Cu$_{2}$In$_{4}$SbPTe$_{4}$ [#21] by GGA-PBEsol => V/N 29.6 A^3/atom
two-layer Al$_{2}$Si$_{4}$O$_{11}$ slab by r²SCAN+rVV10 (remark: this method failed a lab check: normal stiffness) => normal traction–separation stiffness 72.1 GPa/nm
Li8SnPbO8 [Amm2] by MACE-MPA-0 (machine-learned potential) => ΔH$_{f}$ -1.85 eV/atom
BaSnO$_{3}$(110) (Pm$\bar{3}$m) on top of Ca$_{3}$WO$_{6}$(10$\bar{1}$) (P2$_{1}$/c) by r²SCAN+rVV10 with HSE06 band edges => ΔE$_{v}$ (BaSnO$_{3}$ relative to Ca$_{3}$WO$_{6}$) -0.0777 eV, ΔE$_{c}$ (BaSnO$_{3}$ relative to Ca$_{3}$WO$_{6}$) -2.11 eV
Sc$_{4}$ZrGa$_{5}$ [#123] by r²SCAN => total magnetic moment per atom 0.00 Bohr magnetons per atom
CuHg$_{2}$GaS$_{4}$ [#82] by r²SCAN => highest Gamma-point phonon wavenumber of the calculated cell 338.2 cm^-1
Os3Fe on amorphous ZrO2 by r²SCAN (remark: a learned potential made the glass) => work function Φ of the detached electrode 4.841 eV, unrelaxed work of separation 2.203 J/m^2
non-crystalline Al$_{0.78}$Si$_{0.22}$O$_{1.447}$N$_{0.109}$ by r²SCAN with HSE06's shift (remark: a learned potential made the glass) => theoretical Tauc gap 5.640 eV, refractive index n at λ = 633 nm 1.664
4H-silicon carbide, $\mathrm{Cl_{i}}$ defect, in the growth environment that most promotes this defect by r²SCAN with HSE06 band edges => E$_{form}$ at the VBM (q = +1) 8.34 eV, E$_{form}$ at the VBM (q = 0) 11.09 eV
Rb2SrP2O6 [C2/m], at 300 K by r²SCAN => volumetric specific heat at constant volume 1.84 MJ/(m³ K)
VNb [Fd-3m] by MACE-MPA-0 (machine-learned potential) => lowest zone-centre optic mode frequency (negative when imaginary) 158.2 cm^-1
RbSb$_{2}$O$_{4}$(PO$_{4}$) [#15] by r²SCAN => effective hole mass parallel to b 5.8 mₑ, hole effective mass along the c axis 5.9 mₑ
L12 Fe$_{3}$Ga by r²SCAN+DMFT at 600 K with a fixed double counting => DMFT-calculated visible light transmission (VLT) through a 10 nm metal layer 24 %, theoretical paramagnetic-state gap in the dynamical mean-field theory calculation of optical properties 0.0 eV, DMFT optical spectral weight below 0.5 eV relative to band theory 64 %, optical absorption coefficient α at λ = 5000 nm (DMFT) 32.2 per μm, DMFT-calculated reflectivity R at λ = 5000 nm 86 %, share of incident solar energy absorbed by a flat surface in DMFT 37.1 %
V11Cu [Immm] by WC (remark: doubtful: the average over energy may be far from the value at the Fermi level itself, and can even change the other way) => D(E) averaged from about 0.4 eV below to about 0.4 eV above E$_{F}$ 1.272 states/eV per atom
Ti$_{3}$RuCN$_{3}$ [#25] by SevenNet-l3i5 (machine-learned potential) => lowest zone-centre optic mode frequency (negative when imaginary) 47.72 cm^-1
BaY$_{2}$GeN$_{4}$ [#63] by r²SCAN => root-mean-square displacement of Ba along one axis at 0 K 0.037 Å, root-mean-square displacement of Y along one axis at 0 K 0.034 Å, root-mean-square displacement of Ge along one axis at 0 K 0.034 Å, root-mean-square displacement of N along one axis at 0 K 0.057 Å